Calculated properties

At the r²SCAN level, RhLa4O7 in C2/m (remark: may be too low, without LO-TO splitting) shows a maximum phonon frequency of 586 cm⁻¹.
According to r²SCAN, IrYGe2 in Immm has a maximum phonon frequency of 271 cm⁻¹, a phonon band centre of 155 cm⁻¹, a Debye temperature from the mean phonon frequency of 298 K, a maximum phonon gap of 6 cm⁻¹, an E_ZPE of 28.9 meV atom⁻¹ and a heat capacity per unit mass at constant volume and 298 K of 0.222 J/(g K).